r2SCAN meta-GGA predicts that AlInMnO6Sc in P31m (remark: the magnetic order is undecided) has a magnetic moment of 1.33 μB per formula unit.
r2SCAN meta-GGA predicts that Eu2BN2Br in R-3m has a net magnetic moment per formula unit of 14.00 μB.
DFT (PBEsol) predicts that Co4FeMn3 in Im-3m (remark: another spin order may be lower) has a magnetic moment of 16.85 μB per formula unit.
r2SCAN meta-GGA gives Pu3InN in Pm-3m a total magnetic moment of 16.04 μB per formula unit.
r2SCAN meta-GGA predicts that LaO28Ta4TcY10 in P2 has a net moment of 0.00 μB/formula unit.
r2SCAN+rVV10 predicts that Ni8Sb4Sn4Zr7 in I-4m2 has a net moment of 0.00 μB per formula unit.
r2SCAN meta-GGA gives Ag8O27Ru8 in P-4m2 a magnetic moment of 0.00 μB per formula unit.
r2SCAN meta-GGA gives Pt8Rh2V in C2/m a net magnetic moment per formula unit of 1.45 μB.
r2SCAN+rVV10 predicts that MgSb2 in P2_1/c has a net moment of 0.00 μB per formula unit.
r2SCAN meta-GGA predicts that Co2ZnGa in I4/mmm has a total spin moment of 0.00 μB per formula unit.
BEEF-vdW gives CrPt2Ag in P4/mmm a magnetic moment per formula unit of 0.00 μB.
r2SCAN+rVV10 predicts that F4S3Zn5 in P-4m2 has a net magnetic moment per formula unit of 0.00 μB.